When the (011) surface of CaNbO3 [Pnma] is calculated with PBEsol, the surface energy is 1.39 J m⁻².

We ran r²SCAN on W7Tc5Zn2Si22H [#8] (spin-paired calculation) and found that its volumetric mass density is 8.75 g/cm³, its E_coh is 5.59 eV/atom and its density of states at the Fermi energy is 0.165 per eV per atom.

When the LaSnO (101) surface [#129] is calculated with r²SCAN+rVV10, the surface energy is 0.77 J m⁻².

We ran r²SCAN+U on Li2Cr3WO8 [#9] and found that its n-type DOS effective mass is 5.8 m_e, its N_c at 300 K is 3.5e+20 cm⁻³, its energy separation to the next conduction band of the same spin is 0.00 eV, its separation between E_c↑ and E_c↓ is 0.43 eV, its effective mass (holes) is 2.4 m_e and its hole DOS effective mass is 1.5 m_e.

We ran HSE06 on C5H4O4 [#63] and found that its calculated electronic band gap is 6.20 eV.

We ran r²SCAN on ZrCrMn [#74] and found that its modulus of rigidity (G) is 69.2 GPa, its Young modulus is 163 GPa, its Poisson's ratio (μ) is 0.18, its volumetric mass density is 6.63 g/cm³, its hydrostatic bulk modulus is 83.8 GPa and its Ranganathan–Ostoja-Starzewski anisotropy index is 0.31.

We ran r²SCAN on Cd2Zn5S5Te2 [#160] and found that its electron effective mass m* is 0.16 m_e.

When UOIBr2 [C2/m] is calculated with HSE06, the calculated E_g^dir is 1.62 eV.

We ran r²SCAN on CuO (copper monoxide) [#84] and found that its formation energy from the elements is -0.72 eV/atom. Experimentally, CuO (tenorite, C2/c) has a formation enthalpy of -157.3 kJ/mol (298 K).

We ran r²SCAN with HSE06 band edges on Li on the Mg site (LiMg) in Mg3WN4 [#31] (on the 2a site, fractional coordinates 0, 0.16, 0) (remark: further charges may be stable) and found that its number of unpaired electrons per defect of charge 0 is 1 and its number of unpaired electrons per defect of charge -1 is 0.00.

We ran r²SCAN+U+rVV10 on Ag3VCl7 [#8] and found that its effective valence band density of states (300 K) is 3.8e+20 cm⁻³, its energy separation to the next valence band of the same spin is 0.01 eV and its depth of the opposite-spin valence-band top below the VBM is 0.04 eV.

When Ag2CdSnTeS2Se [#8] (+2.4% axial strain along [010] at fixed cross-section) is calculated with PBEsol, the E(ε) − E(0) is 3.157 meV per atom and the applied uniaxial stress (σ > 0 for tension) is 1.664 GPa.

We ran r²SCAN on SrLaSn [P63/mmc] and found that its modulus of rigidity (G) is 19.2 GPa, its Young modulus is 49.5 GPa, its Poisson's ratio (μ) is 0.29, its volumetric mass density is 5.67 g/cm³, its hydrostatic bulk modulus is 39.2 GPa and its Ranganathan–Ostoja-Starzewski anisotropy index is 0.79.

When BaPdInSn2 [#107] is calculated with r²SCAN, the barium 5p occupation number per atom is 6.0, the barycentre of the filled part of the Ba 5p band referenced to the Fermi energy is -13.71 eV, the palladium 4d occupation number per atom is 9.4, the barycentre of the filled part of the Pd 4d band referenced to the Fermi energy is -3.21 eV, the indium 5s occupation number per atom is 1.4 and the barycentre of the filled part of the In 5s band referenced to the Fermi energy is -5.18 eV.

We ran HSE12s on Zr3Ti2N5 [#71] and found that its calculated electronic band gap is 0.00 eV.

We ran PBEsol on WRh [#51] and found that its mean density of states in a window of roughly ±0.4 eV centred on E_F is 0.723 states/eV per atom.

We ran ωB97X on Zn3Ga3Te2SeI3 [#157] and found that its calculated min. direct gap is 6.011 eV.

When the NaCrF6 (101) surface [#62] (outermost layer 2 F (out of 3 F), subsurface F, F (out of 3 F) and Cr, from the bulk band edges) is calculated with r²SCAN+U, the surface electron affinity is 8.23 eV.

We ran PET-MAD-S 1.6 (machine-learned potential) on TiNb2AlC2 [#194] (remark: without LO-TO splitting) and found that its highest phonon wavenumber at q = 0 (without LO–TO splitting) is 669 cm-1.

When C6H18O6OsP3S6 [#15] is calculated with r²SCAN+rVV10, the convex hull distance ΔE_hull is 163 meV per atom, the E_coh is 4.08 eV/atom, the volumetric mass density is 2.32 g/cm³ and the SOC-corrected formation energy is -0.507 eV/atom.

We ran r²SCAN+U on CsFe3(SeO3)2F6 [#164] and found that its average on-site IFC (Cs) is 26 N/m, its average on-site IFC (Fe) is 294 N/m, its average on-site IFC (Se) is 544 N/m, its average on-site IFC (O) is 240 N/m and its average on-site IFC (F) is 111 N/m.

When KNa4I5 [#139] is calculated with r²SCAN, the electron effective mass m* is 0.30 m_e.

When Y3Zn2Ga [P4/mmm] is calculated with PBEsol, the mean density of states in a window of roughly ±0.2 eV centred on E_F is 0.889 states/eV per atom, the Voigt–Reuss–Hill shear modulus is 38.65 GPa, the E_VRH is 97.71 GPa, the C11 is 100.6 GPa, the C12 is 49.92 GPa and the C13 is 54.96 GPa.

We ran r²SCAN on Zn0.42In0.3Mg0.28O1.15 glass (remark: a learned potential made the glass) and found that its static relative permittivity is 13.009.